Simulation summary

r2SCAN+rVV10 predicts that C₈H₄KNO₂ (P2₁/c, monoclinic) has a mean vibrational wavenumber of the K sublattice of 126 cm^-1, a mean vibrational wavenumber of the C sublattice of 881 cm^-1, a mean vibrational wavenumber of the O sublattice of 487 cm^-1, a mean vibrational wavenumber of the N sublattice of 673 cm^-1 and a mean vibrational wavenumber of the H sublattice of 1650 cm^-1.
r2SCAN gives L10 MnPd (P4/mmm) a mean vibrational wavenumber of the Mn sublattice of 185 cm^-1 and a mean vibrational wavenumber of the Pd sublattice of 140 cm^-1.
r2SCAN gives Ca₂MgPtO₆ (calcium magnesium platinum oxide) (P2₁/c, monoclinic) a phonon band center of 339 cm^-1, a Debye temperature Θ_D based on the mean phonon frequency ⟨ω⟩ of 651 K, a width of the widest forbidden frequency range between phonon bands of 56 cm^-1, an energy of zero-point lattice vibrations of 63.1 meV/atom and a specific heat c_v at 298 K of 0.495 J/(g K).
r2SCAN+rVV10 predicts that MgGa2Te4 (R-3m) has a mean vibrational wavenumber of the Mg sublattice of 217 cm^-1, a mean vibrational wavenumber of the Ga sublattice of 155 cm^-1 and a mean vibrational wavenumber of the Te sublattice of 100 cm^-1.
r2SCAN gives LiGe₂N₃ (Cmc2₁, orthorhombic) a mean vibrational wavenumber of the Li sublattice of 402 cm^-1, a mean vibrational wavenumber of the Ge sublattice of 283 cm^-1 and a mean vibrational wavenumber of the N sublattice of 594 cm^-1.
r2SCAN predicts that HoNbO₄ (holmium niobium oxide) (C2/c, monoclinic) has a mean vibrational wavenumber of the Ho sublattice of 136 cm^-1, a mean vibrational wavenumber of the Nb sublattice of 266 cm^-1 and a mean vibrational wavenumber of the O sublattice of 447 cm^-1.
r2SCAN predicts that Ca₅Al₂Si₂N₈ (Pbcn, orthorhombic) has a mean vibrational wavenumber of the Ca sublattice of 214 cm^-1, a mean vibrational wavenumber of the Al sublattice of 441 cm^-1, a mean vibrational wavenumber of the Si sublattice of 519 cm^-1 and a mean vibrational wavenumber of the N sublattice of 522 cm^-1.
r2SCAN predicts that BaIn₂ intermetallic (Imma, orthorhombic) has a mean vibrational wavenumber of the Ba sublattice of 76 cm^-1 and a mean vibrational wavenumber of the In sublattice of 94 cm^-1.
r2SCAN+rVV10 predicts that TlHgAsS₃ (Cmce, orthorhombic) has a mean vibrational wavenumber of the Tl sublattice of 43 cm^-1, a mean vibrational wavenumber of the Hg sublattice of 57 cm^-1, a mean vibrational wavenumber of the As sublattice of 171 cm^-1 and a mean vibrational wavenumber of the S sublattice of 219 cm^-1.
r2SCAN gives Li₄RuH₆ (lithium ruthenium hydride) (R-3c, rhombohedral) a mean vibrational wavenumber of the Li sublattice of 308 cm^-1, a mean vibrational wavenumber of the Ru sublattice of 184 cm^-1 and a mean vibrational wavenumber of the H sublattice of 1041 cm^-1.
r2SCAN gives Rb₂Sn(IO₃)₆ (R-3, rhombohedral) a mean vibrational wavenumber of the Rb sublattice of 83 cm^-1, a mean vibrational wavenumber of the Sn sublattice of 202 cm^-1, a mean vibrational wavenumber of the I sublattice of 193 cm^-1 and a mean vibrational wavenumber of the O sublattice of 407 cm^-1.
r2SCAN+U gives Y₂NiTiO₆ (yttrium nickel titanium oxide) (P2₁/c, monoclinic) a mean vibrational wavenumber of the Y sublattice of 179 cm^-1, a mean vibrational wavenumber of the Ni sublattice of 228 cm^-1, a mean vibrational wavenumber of the Ti sublattice of 327 cm^-1 and a mean vibrational wavenumber of the O sublattice of 425 cm^-1.
r2SCAN gives Sr₂PdH₄ (strontium palladium hydride) (Pnma, orthorhombic) a mean vibrational wavenumber of the Sr sublattice of 111 cm^-1, a mean vibrational wavenumber of the Pd sublattice of 104 cm^-1 and a mean vibrational wavenumber of the H sublattice of 788 cm^-1.
r2SCAN gives double perovskite Ba₂TmRuO₆ a mean vibrational wavenumber of the Ba sublattice of 101 cm^-1, a mean vibrational wavenumber of the Tm sublattice of 149 cm^-1, a mean vibrational wavenumber of the Ru sublattice of 272 cm^-1 and a mean vibrational wavenumber of the O sublattice of 385 cm^-1.
r2SCAN gives zircon-type YPO₄ a mean vibrational wavenumber of the Y sublattice of 200 cm^-1, a mean vibrational wavenumber of the P sublattice of 651 cm^-1 and a mean vibrational wavenumber of the O sublattice of 515 cm^-1.
r2SCAN predicts that LiScS₂ (lithium scandium sulfide) (R-3m, rhombohedral) has a mean vibrational wavenumber of the Li sublattice of 219 cm^-1, a mean vibrational wavenumber of the Sc sublattice of 213 cm^-1 and a mean vibrational wavenumber of the S sublattice of 235 cm^-1.
r2SCAN gives CuAuGa₂O₄ (copper gold gallium oxide) (P-6m2, hexagonal) a mean vibrational wavenumber of the Cu sublattice of 165 cm^-1, a mean vibrational wavenumber of the Au sublattice of 106 cm^-1, a mean vibrational wavenumber of the Ga sublattice of 235 cm^-1 and a mean vibrational wavenumber of the O sublattice of 486 cm^-1.
r2SCAN+U gives MgMo₂O₅ (magnesium molybdenum oxide) (Cmcm, orthorhombic) a mean vibrational wavenumber of the Mg sublattice of 306 cm^-1, a mean vibrational wavenumber of the Mo sublattice of 248 cm^-1 and a mean vibrational wavenumber of the O sublattice of 438 cm^-1.
r2SCAN gives Sr₂SnO₄ (strontium tin oxide) (Pbam, orthorhombic) a mean vibrational wavenumber of the Sr sublattice of 156 cm^-1, a mean vibrational wavenumber of the Sn sublattice of 194 cm^-1 and a mean vibrational wavenumber of the O sublattice of 389 cm^-1.
r2SCAN predicts that HgZn(SeCN)₄ (I-4, tetragonal) has a mean vibrational wavenumber of the Hg sublattice of 60 cm^-1, a mean vibrational wavenumber of the Zn sublattice of 181 cm^-1, a mean vibrational wavenumber of the C sublattice of 720 cm^-1, a mean vibrational wavenumber of the N sublattice of 564 cm^-1 and a mean vibrational wavenumber of the Se sublattice of 130 cm^-1.
r2SCAN predicts that AgAsS (Pnma, orthorhombic) has a mean vibrational wavenumber of the Ag sublattice of 72 cm^-1, a mean vibrational wavenumber of the As sublattice of 169 cm^-1 and a mean vibrational wavenumber of the S sublattice of 240 cm^-1.
r2SCAN+rVV10 gives MnGaSe₃ (manganese gallium selenide) (Cmc2₁, orthorhombic) a mean vibrational wavenumber of the Mn sublattice of 176 cm^-1, a mean vibrational wavenumber of the Ga sublattice of 173 cm^-1 and a mean vibrational wavenumber of the Se sublattice of 139 cm^-1.
r2SCAN predicts that InGa₂CrS₆ (indium gallium chromium sulfide) (C2/c, monoclinic) has a mean vibrational wavenumber of the In sublattice of 117 cm^-1, a mean vibrational wavenumber of the Ga sublattice of 181 cm^-1, a mean vibrational wavenumber of the Cr sublattice of 220 cm^-1 and a mean vibrational wavenumber of the S sublattice of 256 cm^-1.
r2SCAN+rVV10 predicts that HfP₂O₆F₂ (P-3m1, trigonal) has a mean vibrational wavenumber of the Hf sublattice of 162 cm^-1, a mean vibrational wavenumber of the P sublattice of 672 cm^-1, a mean vibrational wavenumber of the O sublattice of 511 cm^-1 and a mean vibrational wavenumber of the F sublattice of 378 cm^-1.
r2SCAN gives Ba₃SrZn₂W₂O₁₂ (R3m, rhombohedral) a mean vibrational wavenumber of the Ba sublattice of 113 cm^-1, a mean vibrational wavenumber of the Sr sublattice of 97 cm^-1, a mean vibrational wavenumber of the Zn sublattice of 163 cm^-1, a mean vibrational wavenumber of the W sublattice of 195 cm^-1 and a mean vibrational wavenumber of the O sublattice of 401 cm^-1.
r2SCAN predicts that CaLuO(BO₃) (Pnma, orthorhombic) has a mean vibrational wavenumber of the Ca sublattice of 232 cm^-1, a mean vibrational wavenumber of the Lu sublattice of 137 cm^-1, a mean vibrational wavenumber of the B sublattice of 889 cm^-1 and a mean vibrational wavenumber of the O sublattice of 467 cm^-1.
r2SCAN predicts that HoVO₄ (holmium vanadium oxide) (I4₁/amd, tetragonal) has a mean vibrational wavenumber of the Ho sublattice of 134 cm^-1, a mean vibrational wavenumber of the V sublattice of 435 cm^-1 and a mean vibrational wavenumber of the O sublattice of 438 cm^-1.
r2SCAN gives Zr2Pd2GaBi (I-42d) a mean vibrational wavenumber of the Zr sublattice of 165 cm^-1, a mean vibrational wavenumber of the Pd sublattice of 147 cm^-1, a mean vibrational wavenumber of the Ga sublattice of 151 cm^-1 and a mean vibrational wavenumber of the Bi sublattice of 107 cm^-1.
r2SCAN gives Ba₂ReO₅ (barium rhenium oxide) (Pnma, orthorhombic) a mean vibrational wavenumber of the Ba sublattice of 98 cm^-1, a mean vibrational wavenumber of the Re sublattice of 187 cm^-1 and a mean vibrational wavenumber of the O sublattice of 390 cm^-1.
r2SCAN predicts that Ta₄NiP (tantalum nickel phosphide) (P4/mcc, tetragonal) has a mean vibrational wavenumber of the Ta sublattice of 131 cm^-1, a mean vibrational wavenumber of the Ni sublattice of 250 cm^-1 and a mean vibrational wavenumber of the P sublattice of 329 cm^-1.
r2SCAN+rVV10 predicts that Y₃In₃ZrTe₈ (yttrium indium zirconium telluride) (R-3m, rhombohedral) has a phonon band center of 98 cm^-1, a Debye temperature Θ_D based on the mean phonon frequency ⟨ω⟩ of 188 K, a width of the widest forbidden frequency range between phonon bands of 8 cm^-1, an energy of zero-point lattice vibrations of 18.2 meV/atom and a specific heat c_v at 298 K of 0.212 J/(g K).
r2SCAN predicts that Rb₂MgFeH₆ (rubidium magnesium iron hydride) (P-3m1, trigonal) has a mean vibrational wavenumber of the Rb sublattice of 73 cm^-1, a mean vibrational wavenumber of the Mg sublattice of 281 cm^-1, a mean vibrational wavenumber of the Fe sublattice of 238 cm^-1 and a mean vibrational wavenumber of the H sublattice of 1029 cm^-1.